DFT results

At the r²SCAN level, WMoCr [P4/nmm, No. 129] shows a cell volume V (Z = 2) of 86.35 Å³. According to r²SCAN, Ti3Co2Al [P4/mmm, No. 123] has a unit-cell volume (6 atoms) of 85.62 Å³. At the r²SCAN level, K4Tl2PbHg8CdS16 [F222, No. 22] shows a cell volume of 3620 Å³ and a number of atoms in the cell of 128. According to r²SCAN+rVV10, NbIBr3 [Cm] has a unit-cell volume of 615.4 Å³ and a number of formula units Z of 4. According to MACE-MPA-0 (machine-learned potential), CuZnO2 [P3m1, No. 156] has a cell volume V (Z = 3) of 144.4 Å³. According to GGA-PBE, MgAu2In [Fm-3m] has a unit cell volume of 308.8 Å³, a number of atoms in the cell of 16 and a volume per atom of 19.30 Å³. At the r²SCAN level, V2C [Pbcn] shows a unit cell volume of 129.5 Å³, a number of formula units Z of 4 and a volume per atom of 10.79 Å³. At the PET-MAD-S 1.6 (machine-learned potential) level, Ta3NbW3 [Amm2, No. 38] shows a cell volume V of 478.3 Å³, a number of formula units Z of 4 and a volume per atom of 17.08 Å³.